Simulation summary

r2SCAN meta-GGA gives tungsten mononitride in Pnma a mean Bader charge on tungsten atoms of 1.56 e and a mean Bader charge on nitrogen atoms of -1.56 e.

r2SCAN+rVV10 predicts that RbTl2TcBr8 in P2/m has a mean Bader charge on rubidium atoms of 0.86 e, a mean Bader charge on thallium atoms of 0.76 e, a mean Bader charge on technetium atoms of 1.40 e and a mean Bader charge on bromine atoms of -0.47 e.

r2SCAN meta-GGA gives Ca2MgTcO6 in P21/c a mean Bader charge on calcium atoms of 1.61 e, a mean Bader charge on magnesium atoms of 1.76 e, a mean Bader charge on technetium atoms of 2.54 e and a mean Bader charge on oxygen atoms of -1.25 e.

r2SCAN+rVV10 predicts that La5Bi4Te in Immm has a mean Bader charge on lanthanum atoms of 1.55 e, a mean Bader charge on bismuth atoms of -1.59 e and a mean Bader charge on tellurium atoms of -1.38 e.

r2SCAN meta-GGA predicts that Sc4ZrRh in P4/mmm has a mean Bader charge on scandium atoms of 0.92 e, a mean Bader charge on zirconium atoms of -1.38 e and a mean Bader charge on rhodium atoms of -2.29 e.

r2SCAN meta-GGA predicts that La2PdGa7 in P4mm has a mean Bader charge on lanthanum atoms of 1.50 e, a mean Bader charge on palladium atoms of -1.10 e and a mean Bader charge on gallium atoms of -0.27 e.

r2SCAN meta-GGA gives Y4GaSi3 in Pmm2 a mean Bader charge on yttrium atoms of 1.53 e, a mean Bader charge on gallium atoms of -1.37 e and a mean Bader charge on silicon atoms of -1.58 e.

r2SCAN+rVV10 gives β-cesium monoantimonide in P21/c a mean Bader charge on cesium atoms of 0.70 e and a mean Bader charge on antimony atoms of -0.70 e.